First-principles data

Task: estimate the r2SCAN result for Zr₃BeB₅ (P6̄2m) (partner: Mg(0001)).
Answer: r²SCAN adhesion energy per unit area on magnesium (0001) 3.68 J/m2 and wetting ratio with the magnesium (0001) surface calculated using the r²SCAN meta-GGA 3.01